Simulation summary

| compound | space group | case | theory | remark | result |
|---|---|---|---|---|---|
| tellurium(IV) oxide | Pnma, orthorhombic | - | r²SCAN+rVV10 | - | nearest-neighbour Te–O distance 1.84 Å |
| N₄Sm₂TbY | P2/m, monoclinic | - | r2SCAN | - | nearest-neighbour Tb–N distance 2.47 Å; nearest-neighbour Y–N distance 2.47 Å; nearest-neighbour Sm–N distance 2.51 Å |
| CaCu5-type ThIr₅ (10-10) on a tetragonal NbP (001) substrate | - | - | r²SCAN+rVV10 | - | shortest film–substrate distance 2.38 Å |
| I₈LiSn₃ | R-3m, rhombohedral | - | r²SCAN+rVV10 | - | Li-site V_zz -0.01 ×10²¹ V/m²; Sn-site V_zz 3.92 ×10²¹ V/m²; η of the EFG at Sn 0.11 |
| GaMn₂Pd | P4/nmm, tetragonal | - | r2SCAN | - | max. atomic moment 3.78 μ_B; saturation magnetic polarisation J_s 0.00 T; unsigned degree of spin polarisation at E_F 0.00 %; lowest energy among non-FM spin configurations, referenced to FM -189 meV per magnetic atom |
| B₂Nb₃Ru₅ | P4/mbm, tetragonal | electron carriers | r²SCAN + spin-orbit coupling | The undoped crystal's own electrons and holes change the coefficient by 10 μV/K or more up to 10²¹ per cm³ at 300 K, up to 10²¹ at 600 K and up to 10²¹ at 900 K, and the second set's often at heavier doping and lower temperature too. Those values, of which some even have their sign reversed, hang on the overlap, and on giving electrons and holes the same relaxation time. r2SCAN can close a real gap | thermopower S with 1e+18 carriers/cm³ at room temperature 7 μV/K; thermopower S with 1e+19 carriers/cm³ at room temperature 7 μV/K; thermopower S with 1e+20 carriers/cm³ at room temperature 7 μV/K; thermopower S with 1e+21 carriers/cm³ at room temperature 3 μV/K |
| Ba2Zn4SnSi3 | P4mm | - | r2SCAN | - | per-atom electron population of the occupied Ba(5p) states 6.0; normalized first moment of the occupied Ba 5p projected density of states about E_F -13.75 eV; per-atom electron population of the occupied Zn(3d) states 10; normalized first moment of the occupied Zn 3d projected density of states about E_F -7.69 eV; per-atom electron population of the occupied Sn(5s) states 1.6; normalized first moment of the occupied Sn 5s projected density of states about E_F -7.82 eV |
| Li7FeO5F | P1 | - | r²SCAN+U | - | energy above the ground-state hull 68 meV per atom; ρ 2.46 g/cm3 |
| a-(ZnO)₀.₇₀₆(In₂O₃)₀.₁₇₆(WO₃)₀.₁₁₈ | - | - | r²SCAN+rVV10 | a learned potential made the glass; this method failed its lab check; its conductivities tend to be low | thermal conductivity (Allen-Feldman, 100 K) 0.428 W m-1 K-1; thermal conductivity (Allen-Feldman, 150 K) 0.546 W m-1 K-1; thermal conductivity (Allen-Feldman, 200 K) 0.626 W m-1 K-1; thermal conductivity (Allen-Feldman, 250 K) 0.680 W m-1 K-1; thermal conductivity (Allen-Feldman, 400 K) 0.761 W m-1 K-1; thermal conductivity (Allen-Feldman, 500 K) 0.785 W m-1 K-1 |
| HgO2 | Pa-3 | - | LDA | - | softest optical mode frequency at q = 0 (negative if unstable) 32.09 cm^-1 |
| AgBa₈Ni₂ | C2/m, monoclinic | - | r2SCAN | - | resistivity × MFP, worst axis 53.7 ×10⁻¹⁶ Ω m²; transport spin polarization -14 % |
| C11H11NO2 | P21/m | - | r²SCAN + spin-orbit coupling | - | magnitude of the valence-band spin splitting 0.00 meV; linear-in-k valence-band spin-splitting parameter 0.00 eV Å; conduction-electron spin splitting 0.00 meV; coefficient α of the linear-in-k spin splitting in the conduction band 0.00 eV Å |
| LaNi₄Si (0 1 0) | Cmmm, orthorhombic | terminated by half a layer of LaSi over Ni | r2SCAN | - | outward shift δz of outer La atoms with respect to mid-slab -0.21 Å; outward shift δz of outer Si atoms with respect to mid-slab -0.29 Å |
| La3ZnAlS7 | P63 | - | r²SCAN + spin-orbit coupling | - | magnitude of the valence-band spin splitting 28 meV; linear-in-k valence-band spin-splitting parameter 0.33 eV Å; conduction-electron spin splitting 0.00 meV |
| MnNbTe₄ | P2/m, monoclinic | fixed IrMnTe₄ cell | r²SCAN+rVV10 | - | softest optical mode frequency at q = 0 (negative if unstable) 63.15 cm^-1 |
| LaB6 on InAlAs2(110) | - | - | r2SCAN | - | interface energy per unit area 1.17 J/m² |